Calculated properties

DFT-r2SCAN run on Zn2STe in Cm, No. 8 finished: unit cell volume = 762.4 Å³, number of formula units Z = 8
r2SCAN+U run on Zn2Fe3RhO8 in P4_332, No. 212 finished: cell volume V (Z = 4) = 604.8 Å³
MACE-MPA-0 (machine-learned potential) run on SnGe in P6_3mc, No. 186 finished: cell volume V = 114.6 Å³, number of atoms in the cell = 4, volume per atom = 28.65 Å³
GFN1-xTB (tight binding) run on Sn4Ge3C in P-43m finished: unit cell volume = 192.3 Å³, number of atoms in the cell = 8
DFT-r2SCAN run on In4GeP2S in I-42m finished: unit-cell volume = 428.0 Å³, number of atoms in the cell = 16, volume per atom = 26.75 Å³
PET-MAD-S 1.6+D3(BJ) (machine-learned potential) run on LiAgIn2S4 in C2, No. 5 finished: unit cell volume (Z = 2) = 372.0 Å³
PET-OMat-S+D3(BJ) (machine-learned potential) run on CsAgHgSe2 in I-4m2 finished: cell volume = 284.0 Å³, number of atoms in the cell = 10, volume per atom = 28.40 Å³
DFT-PBEsol run on HfRuSi in P-62m finished: unit cell volume (Z = 3) = 137.6 Å³